Compound  Space group  Case  Functional  Remark  Result
a-S-Sb (27 at.% Sb, balance S)  -  -  r2SCAN+rVV10  -  mass density ρm 3.458 g/cc; mean nearest-neighbour bond distance 2.391 Å
tetragonal Ti₂WZn  P4/mmm  -  DFT (r2SCAN)  -  calculated electronic band gap 0.00 eV
C4H6O2N2  Pc  -  r2SCAN+rVV10  -  hull distance 248 meV/atom; cohesive energy (E_coh) 4.62 eV per atom; mass per unit volume 1.49 g/cc
rhombohedral CaY  R3̄m  -  DFT (r2SCAN)  -  Re(ε) at 633 nm -8.2; imaginary part of the dielectric function at 633 nm 14
orthorhombic YAu₅Al₂  Immm  -  DFT (r2SCAN)  -  ε2^inter(0.5 eV) 78; ε2^inter(0.75 eV) 72; ε2^inter(1 eV) 44; ε2^inter(1.25 eV) 33; ε2^inter(1.5 eV) 28; ε2^inter(2 eV) 14
γ0-Li₂ZnSiO₄  -  T = 300 K  DFT (r2SCAN)  -  third-order force as a percentage of the second-order force for classical thermal displacements 16; Γ_4ph as a percentage of Γ_total for heat-carrying phonons 5; coherence contribution to lattice thermal conductivity in percent 4
tetragonal FeN  P4₂/mmc  (1 0 1) surface plane  DFT (r2SCAN)  -  surface formation energy 1.04 J m-2
orthorhombic Sr₂TcO₃N  Cmcm  -  hybrid DFT (HSE06)  -  calculated electronic band gap 1.02 eV
orthorhombic Mn₂FeRuO₆  Ibca  -  r2SCAN+U  -  magnetic moment per atom 0.20 μ_B/atom
amorphous Al60B40 oxide  -  -  r2SCAN+rVV10  a learned potential made the glass; this method failed its lab check; its conductivities tend to be low  AF thermal conductivity at 100 K 0.441 W m⁻¹ K⁻¹; AF thermal conductivity at 150 K 0.661 W m⁻¹ K⁻¹; AF thermal conductivity at 200 K 0.827 W m⁻¹ K⁻¹; AF thermal conductivity at 250 K 0.950 W m⁻¹ K⁻¹; AF thermal conductivity at 400 K 1.16 W m⁻¹ K⁻¹; AF thermal conductivity at 500 K 1.24 W m⁻¹ K⁻¹
LaRh(010) on top of SrNbO₃(010)  -  -  r2SCAN+rVV10  -  W_sep 2.85 J m-2; shortest nearest-neighbour distance across the interface 2.62 Å; Φ(LaRh) − Φ(SrNbO₃) 0.857 eV
monoclinic HfZrO  P2₁/c  -  RPBE  +1.06 eV on another face  relative adsorption energy Ead(H) − Ead(OH) at the RPBE level 1.26 eV
cubic Cu₆SnO₈  Fm3̄m  at a pressure of 1.5 GPa  DFT (r2SCAN)  -  optical reflectivity at a wavelength of 589 nm 18.28 %; real refractive index (589 nm) 2.349; optical extinction coefficient at a wavelength of 589 nm 0.530; real refractive index (193 nm) 1.515; optical extinction coefficient at a wavelength of 193 nm 1.204
tetragonal MgAg₂Sb  I4/mmm  -  DFT (r2SCAN)  -  calculated electronic band gap 0.00 eV
MgZn3S4  P-43m  Zn on S's site  r2SCAN with HSE06 band edges  further charges may be stable  N_unpaired (q = +4) 0.00; N_unpaired (q = +2) 0.00; N_unpaired (q = +1) 1; N_unpaired (q = 0) 0.00; N_unpaired (q = -1) 1
orthorhombic Y₂Se₂S  Immm  (0 1 0) surface plane, top layer Y₂Se₂S, then Y₂Se₂S, from the bulk band edges  r2SCAN+rVV10  -  surface electron affinity 4.15 eV